With MACE-MPA-0+D3(BJ) (machine-learned potential), we obtain for PbSiCl6 (P312, No. 149) a unit cell volume (Z = 1) of 245.0 Å³.